{"compound": "Cs2KOsO6", "space_group": "Fmm2", "method": "HSE06", "volume of the unit cell [Å³]": 762.8, "number of formula units Z": 4}
{"compound": "TiVO4", "space_group": "P2_1/m", "method": "PET-OMat-S (machine-learned potential)", "volume of the conventional unit cell [Å³]": 201.2, "number of atoms in the cell": 12}
{"compound": "CsPtF6", "space_group": "R-3m", "method": "r²SCAN", "cell volume V (hexagonal axes, 24 atoms) [Å³]": 433.9, "volume per atom [Å³]": 18.08}
{"compound": "CuSi2P3", "space_group": "Cm", "method": "r²SCANh", "cell volume V (12 atoms) [Å³]": 213.8}
{"compound": "Mg3InN3", "space_group": "P4_1", "method": "r²SCAN", "volume of the conventional unit cell [Å³]": 362.9, "number of formula units Z": 4}
{"compound": "MgZnSn2O6", "space_group": "R3", "method": "SevenNet-l3i5 (machine-learned potential)", "unit cell volume (hexagonal axes) [Å³]": 355.0, "number of formula units Z": 3}
{"compound": "YBiIn2O6", "space_group": "P-6m2", "method": "SevenNet-l3i5 (machine-learned potential)", "unit cell volume (Z = 2) [Å³]": 303.3, "volume per atom [Å³]": 15.16}
{"compound": "TcAlSi", "space_group": "P4/nmm", "method": "r²SCAN", "cell volume V (6 atoms) [Å³]": 80.34}
{"compound": "Ga3AlB2N6", "space_group": "Amm2", "method": "rev-vdW-DF2", "unit cell volume [Å³]": 302.7, "number of formula units Z": 2}
{"compound": "Sr2TeF2", "space_group": "P-3m1", "method": "r²SCAN", "cell volume V [Å³]": 122.3, "number of atoms in the cell": 5}
{"compound": "Nb3TiS8", "space_group": "C2/m", "method": "PBE", "unit cell volume (24 atoms) [Å³]": 487.5}
{"compound": "Hg4BeSe4Te", "space_group": "Imm2", "method": "r²SCAN", "unit-cell volume [Å³]": 558.9, "number of formula units Z": 2}
{"compound": "indium metal (In)", "space_group": "Fm-3m", "method": "LDA", "cell volume V (4 atoms) [Å³]": 100.6}
{"compound": "TaV2C", "space_group": "C2/m", "method": "r²SCAN", "cell volume (8 atoms) [Å³]": 100.8}
{"compound": "Hf7AsO16", "space_group": "P1", "method": "r²SCAN", "conventional cell volume (Z = 2) [Å³]": 553.9, "volume per atom [Å³]": 11.54}
{"compound": "CeNiCl6", "space_group": "P-31m", "method": "r²SCAN+U+rVV10", "conventional cell volume (Z = 1) [Å³]": 214.3}
{"compound": "YTaC2", "space_group": "R-3m", "method": "r²SCAN+rVV10", "unit-cell volume (hexagonal axes, 12 atoms) [Å³]": 156.8}
{"compound": "Ca2Si3O8", "space_group": "C2/m", "method": "r²SCAN", "unit-cell volume [Å³]": 271.3, "number of formula units Z": 2, "volume per atom [Å³]": 10.43}
{"compound": "Y3VO6", "space_group": "R-3", "method": "r²SCAN+U", "cell volume (hexagonal axes) [Å³]": 816.0, "number of formula units Z": 6}
{"compound": "SnMoS3Se", "space_group": "C2/m", "method": "r²SCAN+rVV10", "volume of the unit cell [Å³]": 513.5, "number of formula units Z": 4, "volume per atom [Å³]": 21.40}
{"compound": "PbBi2S4", "space_group": "R-3m", "method": "r²SCAN+rVV10", "unit-cell volume (hexagonal axes) [Å³]": 549.0, "number of formula units Z": 3, "volume per atom [Å³]": 26.14}
{"compound": "BaCrN3", "space_group": "P21/m", "method": "r²SCAN", "cell volume V (Z = 2) [Å³]": 150.0, "volume per atom [Å³]": 15.00}
{"compound": "Fe2GeSi", "space_group": "P4/mmm", "method": "PBEsol", "unit cell volume [Å³]": 43.70, "number of atoms in the cell": 4}
{"compound": "Mg2YIn3", "space_group": "Cmmm", "method": "SG4", "unit cell volume (12 atoms) [Å³]": 276.1}